## ZrTi3Si8 in Amm2, orthorhombic
GGA-PBEsol results
unit cell volume: 348.9 Å³
number of atoms in the cell: 24

## Ca3CdO4 in Pmmm, orthorhombic
r²SCAN results
unit cell volume: 109.4 Å³
number of formula units Z: 1

## PtCu2 in I4/mmm, tetragonal
GGA-PBE results
unit cell volume (6 atoms): 79.88 Å³

## Y3CSe2 in P-3m1, trigonal
rev-vdW-DF2 results
unit cell volume (6 atoms): 126.6 Å³

## CoPt2Cu2 in P-3m1
EAM (force field) results
cell volume V: 62.83 Å³
number of formula units Z: 1
volume per atom: 12.57 Å³

## Na2MgZrS4 in P2/m
SevenNet-l3i5 (machine-learned potential) results
unit-cell volume (8 atoms): 164.4 Å³

## CsGeI3 in Pnma
GGA-PBEsol results
volume of the conventional unit cell: 792.0 Å³
number of formula units Z: 4

## TiMoAl4 in C2/m, monoclinic
PET-OMAD-S (machine-learned potential) results
volume of the conventional unit cell: 362.6 Å³
number of formula units Z: 4